Simulation summary

AgGe2As3 (Cc), T/K = 600 | r²SCAN | frequency at 50% cumulative lattice thermal conductivity for 100 nm grains 40 1/cm | frequency at 90% cumulative lattice thermal conductivity for 100 nm grains 111 1/cm
GaZnMgS3Cl (P21/m) | r²SCAN+U, scaled to measurement | r²SCAN+U emission energy E_em of Mn²⁺ 1.81 eV
3R delafossite CuYO2, O_i, at the allowed chemical potentials that minimize its formation energy | r²SCAN with HSE06 band edges (remark: further charges may be stable) | formation energy with the Fermi level at midgap 0.72 eV
C11H10N4O (Aea2) | r²SCAN+rVV10 | m_e* along c 3.3 m0 | m_e*[010] 4.1 m0 | electron mass parallel to the a-axis 4.6 m0
AuBaSb2 (Cmcm) | r²SCAN+rVV10 | DOS(E_F) (with SOC) 0.34 per eV per atom
TlAgTeCl6 (P312) | r²SCAN+rVV10 | energy above the convex hull 49 meV per atom | crystal binding energy relative to isolated atoms 2.61 eV atom⁻¹ | density 3.97 g/cm3 | SOC-corrected formation energy -0.812 eV atom⁻¹
potassium hydride (100) [Fm-3m] on top of germanium telluride (11-20) [R3m] | r²SCAN+rVV10 | interfacial work of separation 0.350 J/m² | shortest distance across the interface 1.61 Å | potential step due to the interface dipole -1.37 eV
Li2NaAsBr6 (R-3) | r²SCAN | min. optical phonon freq. at Γ (imag. as negative) 62.70 1/cm | mean electronic dielectric constant ε_∞ 3.816 | direction-averaged n(0) 1.954 | refractive index difference n_e − n_o -0.199
Y3GaS6 (Cmc21), at 600 K | r²SCAN | median phonon mean free path for heat conduction 24 nm | median heat-carrier speed 2.8 km s⁻¹ | median lifetime of heat-carrying phonons 7.3 ps
Ga3Au2MgCa2 (Cm) | r²SCAN | partial DOS of Ca 3d states at E_F per eV and Ca atom 0.41 | partial DOS of Au 5d states at E_F per eV and Au atom 0.076 | partial DOS of Ga 4s states at E_F per eV and Ga atom 0.045 | partial DOS of Ga 4p states at E_F per eV and Ga atom 0.50
ZnCaSr (P4/nmm) | r²SCAN | number of 3d electrons per zinc atom in filled states 10 | band center ε_3d − E_F of occupied Zn states -7.11 eV
In2Ho4O9 (Cmc21) | HSE06 | formation energy per atom -3.0 eV atom⁻¹
VCu3S3Se (R3m), +1.5% axial strain along [11-20] at fixed cross-section | r²SCAN (remark: without LO-TO splitting) | top zone-centre optical mode 445 1/cm
AgRh3La2Ge4 (P-4m2) | r²SCAN | number of 4d electrons per silver atom in filled states 9.7 | band center ε_4d − E_F of occupied Ag states -5.54 eV | number of 4s electrons per germanium atom in filled states 1.4 | band center ε_4s − E_F of occupied Ge states -8.93 eV | number of 4p electrons per germanium atom in filled states 2.8 | band center ε_4p − E_F of occupied Ge states -3.12 eV
CsO (Cmce) | HSE06 | computed smallest valence-to-conduction band gap at the same k-point 3.117 eV
FeCoMgO4 (110) surface (Imma), on: cation | r²SCAN | adsorption energy for CO bound to a cationic metal or metalloid centre -1.06 eV | adsorption energy for H2O bound to a cationic metal or metalloid centre -0.91 eV | cation-site adsorption energy of CO relative to that of H2O -0.15 eV
BaCsB3O6 (P321), V_B, 6g site at (0.2, 0.58, 0.71) | HSE06 | ε(+/0) − E_v 2.28 eV | E_c − ε(+/0) 3.38 eV | ε(0/-) − E_v 2.38 eV | E_c − ε(0/-) 3.29 eV | ε(-/2-) − E_v 3.50 eV | E_c − ε(-/2-) 2.16 eV
Ga4Pd4La3 (Immm) | r²SCAN | volume-normalised absorption cross-section of a small spherical particle in water over 400–700 nm 17 μm²/μm³ | volume-normalised absorption cross-section of a small spherical particle in water over 700–1350 nm 5.1 μm²/μm³
ZnAu2 (P63/mmc) | r²SCAN | bare Drude plasma energy 8.47 eV | minimum unscreened plasma energy over polarizations 7.85 eV | Q_LSP (−ε′/ε″) at 633 nm 1.7 | α_s (opaque sample) 21 % | daylight transmittance of a 10 nm film 39 % | hyperbolic bandwidth 0.00 eV
Zn2MgN2 (P-3m1) | optB86b-vdW | density 5.53 g/cm3 | formation energy with respect to competing phases 30 meV per atom
PtLaGe2As (I4mm) | r²SCAN | min. optical phonon freq. at Γ (imag. as negative) 62.05 1/cm
InTeS (P21/c) | r²SCAN+SOC (remark: The undoped crystal's own electrons and holes change the coefficient by 10 μV/K or more up to 10¹⁹ per cm³ at 300 K, up to 10²⁰ at 600 K and up to 10²⁰ at 900 K, and the second set's often at heavier doping and lower temperature too. Those values hang on the gap, and on giving electrons and holes the same relaxation time. r2SCAN usually makes a gap too narrow. HSE06 gives these bands a gap of 0.46 eV) | undoped conductivity-to-relaxation-time ratio in the third most conductive principal direction at room temperature 0.29 ×10¹⁸ per Ω m s | undoped conductivity-to-relaxation-time ratio in the third most conductive principal direction at 600 K 2.2 ×10¹⁸ per Ω m s | undoped conductivity-to-relaxation-time ratio in the third most conductive principal direction at 900 K 5.7 ×10¹⁸ per Ω m s
BeZr3B5 (Amm2) | r²SCAN | total magnetic moment per atom 0.0 μB per atom
Al5Pt3Sr (Cmcm) | r²SCAN | density of states at the Fermi energy 0.36 per eV per atom